Formula  Space group  System  Method  Remark  Result
HfTiNi<sub>2</sub>Cu<sub>2</sub>Al<sub>2</sub>  P-4m2, #115  -  r²SCAN  -  theoretical band gap with spin-orbit coupling 0.00 eV
Zr<sub>2</sub>SbSe<sub>6</sub>  C2/m, #12  -  r2SCAN+rVV10  -  theoretical band gap with spin-orbit coupling 0.00 eV
SnSe1.848O0.152  P-3m1  random alloy  HSE06  -  theoretical band gap with spin-orbit coupling 1.35 eV; least direct gap at the points calculated 2.02 eV; theoretical gap bowing 5.25 eV; bowing with spin-orbit coupling 4.75 eV
Ca<sub>4</sub>BiPO  I4/mmm, #139  disordered solid solution  HSE06  -  theoretical band gap with spin-orbit coupling 1.27 eV; theoretical least direct gap 1.90 eV; theoretical gap bowing 0.35 eV; bowing with spin-orbit coupling 0.78 eV
Ga<sub>0.756</sub>In<sub>0.244</sub>As  F-43m, #216  disordered solid solution  HSE06  -  theoretical band gap with spin-orbit coupling 1.00 eV; theoretical gap bowing 0.56 eV
AmSe<sub>2</sub>Cl<sub>2</sub>  C2/m, #12  -  r2SCAN+rVV10  -  theoretical band gap with spin-orbit coupling 0.00 eV
SrIrSiN  P4/nmm, #129  -  r²SCAN  -  theoretical band gap with spin-orbit coupling 0.00 eV
LiMg<sub>6</sub>InS<sub>8</sub>  Fm-3m, #225  -  HSE06  -  theoretical band gap with spin-orbit coupling 2.88 eV
La<sub>4</sub>Sn  Imma, #74  -  r²SCAN  -  theoretical band gap with spin-orbit coupling 0.00 eV
CaMg<sub>15</sub>W<sub>8</sub>O<sub>40</sub>  Cm, #8  -  r2SCANh  -  theoretical band gap with spin-orbit coupling 3.74 eV; density 5.40 g/cm³; energy above competing phases 86 meV/atom
Sr<sub>2</sub>Ag<sub>4</sub>InBi<sub>3</sub>  P-4m2, #115  -  HSE06  -  theoretical band gap with spin-orbit coupling 0.00 eV
Cd0.743Mg0.257Te  F-43m  random alloy  HSE06  -  theoretical band gap with spin-orbit coupling 1.72 eV; theoretical gap bowing 0.22 eV
CoNi<sub>8</sub>Ir<sub>2</sub>  C2/m, #12  -  r²SCAN  -  theoretical band gap with spin-orbit coupling 0.00 eV
Y<sub>0.25</sub>Ga<sub>1.75</sub>Se<sub>3</sub>  Cc, #9  disordered solid solution  HSE06  The cell didn't keep the structure that is given, since its atoms moved up to 1.1 Å from their sites, so its values are those of a distorted form  theoretical band gap with spin-orbit coupling 2.05 eV
Hf6RuSn2  P-62m  -  r²SCAN  -  theoretical band gap with spin-orbit coupling 0.00 eV
La<sub>2</sub>MgPt<sub>3</sub>Ge<sub>4</sub>  P-4m2, #115  -  r²SCAN  -  theoretical band gap with spin-orbit coupling 0.00 eV
PtBi<sub>2</sub>Te  R-3m, #166  -  HSE06  -  theoretical band gap with spin-orbit coupling 0.00 eV
B<sub>0.25</sub>Al<sub>0.75</sub>N  P6<sub>3</sub>mc, #186  disordered solid solution  HSE06  -  theoretical band gap with spin-orbit coupling 4.90 eV
Ni<sub>3</sub>IrSe<sub>8</sub>  P-3m1, #164  -  r2SCAN+rVV10  -  theoretical band gap with spin-orbit coupling 0.00 eV
Ni2CrTe3  P21/m  -  r2SCAN+rVV10  -  theoretical band gap with spin-orbit coupling 0.00 eV
Ta4W3Mo  Pmmm  -  r²SCAN  -  theoretical band gap with spin-orbit coupling 0.00 eV
NiRh<sub>2</sub>Te<sub>4</sub>  Fd-3m, #227  -  r²SCAN  -  theoretical band gap with spin-orbit coupling 0.00 eV
Ag0.875Cu0.125InSe2  I-42d  random alloy  HSE06  -  theoretical band gap with spin-orbit coupling 0.85 eV; theoretical gap bowing 0.18 eV
Zn<sub>15</sub>SnGe<sub>16</sub>As<sub>8</sub>P<sub>24</sub>  P1, #1  -  r2SCANh  -  theoretical band gap with spin-orbit coupling 0.69 eV; density 4.52 g/cm³; energy above competing phases 40 meV/atom